At the r2SCAN and r2SCAN+rVV10 level, In1 Te1 [R3̄m, no. 166] shows a total (electronic + ionic) dielectric constant of 10.7.
At the r2SCAN+U shifted to the HSE06 gap level, Ni1 O6 Rh1 Sr3 [R3̄c, no. 167] shows an ordinary refractive index at 589 nm of 1.56 and an index of refraction along c at a wavelength of 589 nm of 0.26.
At the DFT (r2SCAN) level, Mg1 O6 Rb2 Se2 [R3̄m, no. 166] shows a size of the Mg NMR quadrupolar coupling C_Q of 0.847 MHz, a position of the highest-frequency peak in the magnesium NQR spectrum of 0.254 MHz, an EFG V_zz (Se) of -34.5 ×10²¹ V/m², a quadrupole asymmetry parameter for selenium of 0.00, an EFG V_zz (O) of 13.6 ×10²¹ V/m² and a quadrupole asymmetry parameter for oxygen of 0.03.
At the DFT (r2SCAN) level, YbMn2Si2 [I4/mmm] shows an avg. Bader vol. (Yb) of 15.5 Å3, an avg. Bader vol. (Mn) of 13.7 Å3 and an avg. Bader vol. (Si) of 20.3 Å3.